Computed values

formula	symmetry	theory	remark	result
monoclinic C₁₁H₁₀CrO₃	P2₁/m	r2SCAN+rVV10	-	elastic tensor component C44 1.0 GPa; elastic tensor component C55 6.9 GPa; elastic tensor component C66 7.0 GPa; elastic tensor component C15 4.4 GPa; elastic tensor component C25 0.7 GPa; elastic tensor component C35 2.0 GPa
monoclinic Fe₂PtO	C2	r2SCAN	-	elastic tensor component C46 4.5 GPa
tetragonal Ag₂AuSb	P4/mmm	r2SCAN	-	elastic tensor component C11 124 GPa; elastic tensor component C12 92.4 GPa; elastic tensor component C13 81.4 GPa; elastic tensor component C33 122 GPa; elastic tensor component C44 12.5 GPa; elastic tensor component C66 22.2 GPa
orthorhombic GaO	Immm	r2SCAN	-	elastic tensor component C11 147 GPa; elastic tensor component C12 123 GPa; elastic tensor component C13 41.4 GPa; elastic tensor component C22 196 GPa; elastic tensor component C23 81.8 GPa; elastic tensor component C33 218 GPa
tetragonal Y₄ScP₅	I4/m	r2SCAN	-	elastic tensor component C16 16.8 GPa
Al2Te3	Cc	r2SCAN+rVV10	-	elastic tensor component C46 0.0 GPa
orthorhombic Sr₂Zn₂Al	Immm	r2SCAN	-	elastic tensor component C11 101 GPa; elastic tensor component C12 30.8 GPa; elastic tensor component C13 9.3 GPa; elastic tensor component C22 33.5 GPa; elastic tensor component C23 21.0 GPa; elastic tensor component C33 72.1 GPa
orthorhombic Sc₇Rh₂Se₂	Imm2	r2SCAN	-	elastic tensor component C11 141 GPa; elastic tensor component C12 72.4 GPa; elastic tensor component C13 65.8 GPa; elastic tensor component C22 148 GPa; elastic tensor component C23 62.3 GPa; elastic tensor component C33 118 GPa
rhombohedral Cs₄PbCl₆	R3̄c	r2SCAN+rVV10	-	elastic tensor component C11 24.7 GPa; elastic tensor component C12 10.7 GPa; elastic tensor component C13 11.4 GPa; elastic tensor component C33 32.7 GPa; elastic tensor component C44 10.9 GPa; elastic tensor component C14 -0.3 GPa
orthorhombic Ba₂ScGaS₅	Cmc2₁	r2SCAN+rVV10 and r2SCAN	-	elastic tensor component C11 108 GPa; elastic tensor component C12 29.2 GPa; elastic tensor component C13 35.2 GPa; elastic tensor component C22 66.0 GPa; elastic tensor component C23 39.6 GPa; elastic tensor component C33 71.0 GPa
orthorhombic ordered PbZr₀.₂Ti₀.₈O₃	Cmm2	r2SCAN	-	elastic tensor component C44 50.6 GPa; elastic tensor component C55 50.3 GPa; elastic tensor component C66 66.3 GPa
orthorhombic MgP₂	Pna2₁	r2SCAN	-	elastic tensor component C11 96.0 GPa; elastic tensor component C12 43.2 GPa; elastic tensor component C13 44.6 GPa; elastic tensor component C22 81.5 GPa; elastic tensor component C23 47.6 GPa; elastic tensor component C33 81.6 GPa
Ca2RuF8	C2/m	r2SCAN	-	elastic tensor component C46 13.7 GPa
tetragonal Ti₄MnCo₃	P4/mmm	r2SCAN	-	elastic tensor component C11 314 GPa; elastic tensor component C12 96.4 GPa; elastic tensor component C13 97.9 GPa; elastic tensor component C33 303 GPa; elastic tensor component C44 75.4 GPa; elastic tensor component C66 78.1 GPa
tetragonal Ni₂N	P4/mmm	r2SCAN	-	elastic tensor component C11 339 GPa; elastic tensor component C12 186 GPa; elastic tensor component C13 157 GPa; elastic tensor component C33 604 GPa; elastic tensor component C44 52.8 GPa; elastic tensor component C66 106 GPa
tetragonal LaIr₂B₂N	I4/mmm	r2SCAN	-	elastic tensor component C11 345 GPa; elastic tensor component C12 191 GPa; elastic tensor component C13 182 GPa; elastic tensor component C33 361 GPa; elastic tensor component C44 94.3 GPa; elastic tensor component C66 167 GPa
monoclinic Sc₆CSe₅	C2/m	r2SCAN	-	elastic tensor component C44 61.1 GPa; elastic tensor component C55 64.5 GPa; elastic tensor component C66 52.2 GPa; elastic tensor component C15 -10.3 GPa; elastic tensor component C25 8.0 GPa; elastic tensor component C35 0.8 GPa
CuPdSnS4	Imma	r2SCAN	-	elastic tensor component C44 47.3 GPa; elastic tensor component C55 47.0 GPa; elastic tensor component C66 16.5 GPa
hexagonal ScAuGa	P6̄m2	r2SCAN	-	elastic tensor component C11 220 GPa; elastic tensor component C12 112 GPa; elastic tensor component C13 57.4 GPa; elastic tensor component C33 148 GPa; elastic tensor component C44 47.5 GPa
tetragonal Mg₂Sb	I4/mmm	r2SCAN	-	elastic tensor component C11 83.2 GPa; elastic tensor component C12 23.4 GPa; elastic tensor component C13 38.9 GPa; elastic tensor component C33 89.6 GPa; elastic tensor component C44 14.0 GPa; elastic tensor component C66 32.2 GPa
monoclinic VN₂F₄	P2/m	r2SCAN+U+rVV10	-	elastic tensor component C44 3.3 GPa; elastic tensor component C55 1.6 GPa; elastic tensor component C66 6.7 GPa; elastic tensor component C15 0.1 GPa; elastic tensor component C25 -0.2 GPa; elastic tensor component C35 0.3 GPa
K3EuV2O8	P21/m	r2SCAN	-	elastic tensor component C44 13.2 GPa; elastic tensor component C55 22.7 GPa; elastic tensor component C66 17.9 GPa; elastic tensor component C15 0.8 GPa; elastic tensor component C25 1.7 GPa; elastic tensor component C35 -1.4 GPa
monoclinic La₃Pt₄Ga₂	C2/m	r2SCAN	-	elastic tensor component C44 13.0 GPa; elastic tensor component C55 28.9 GPa; elastic tensor component C66 24.1 GPa; elastic tensor component C15 -6.8 GPa; elastic tensor component C25 -13.0 GPa; elastic tensor component C35 -1.7 GPa
tetragonal EuAu₂Al₂	P4/nmm	r2SCAN	-	elastic tensor component C11 139 GPa; elastic tensor component C12 45.2 GPa; elastic tensor component C13 77.6 GPa; elastic tensor component C33 125 GPa; elastic tensor component C44 36.4 GPa; elastic tensor component C66 24.6 GPa
Pt7SnSi2	I4/mmm	r2SCAN	-	elastic tensor component C11 312 GPa; elastic tensor component C12 213 GPa; elastic tensor component C13 161 GPa; elastic tensor component C33 319 GPa; elastic tensor component C44 48.3 GPa; elastic tensor component C66 132 GPa
C15H17ClN2O	P-1	r2SCAN+rVV10	-	elastic tensor component C45 -0.3 GPa; elastic tensor component C46 1.0 GPa; elastic tensor component C56 1.1 GPa
orthorhombic Li₃AlSiO₅	Pna2₁	r2SCAN	-	elastic tensor component C44 67.0 GPa; elastic tensor component C55 57.5 GPa; elastic tensor component C66 55.4 GPa
hexagonal Ba₂NiSi₃	P6̄2m	r2SCAN	-	elastic tensor component C11 83.7 GPa; elastic tensor component C12 36.1 GPa; elastic tensor component C13 27.3 GPa; elastic tensor component C33 138 GPa; elastic tensor component C44 34.9 GPa
Sr3SbO6	R-3	r2SCAN	-	elastic tensor component C11 144 GPa; elastic tensor component C12 68.6 GPa; elastic tensor component C13 72.3 GPa; elastic tensor component C33 117 GPa; elastic tensor component C44 27.2 GPa; elastic tensor component C14 0.3 GPa
PdSe2S2	P-1	r2SCAN	-	elastic tensor component C45 -4.6 GPa; elastic tensor component C46 2.3 GPa; elastic tensor component C56 6.8 GPa
CaLaPdZn	Amm2	r2SCAN	-	elastic tensor component C11 64.9 GPa; elastic tensor component C12 41.1 GPa; elastic tensor component C13 49.2 GPa; elastic tensor component C22 62.2 GPa; elastic tensor component C23 39.6 GPa; elastic tensor component C33 53.3 GPa
Pd4Zn3	R-3	r2SCAN	elastically unstable	elastic tensor component C11 235 GPa; elastic tensor component C12 147 GPa; elastic tensor component C13 108 GPa; elastic tensor component C33 264 GPa; elastic tensor component C44 8.6 GPa; elastic tensor component C14 -28.5 GPa